DFT results

intermetallic Ti$_3$Ir$_2$In$_3$ [#189] by DFT (r2SCAN) => λ at the reflectance dip 460 nm, reflectance at the dip minimum 50 %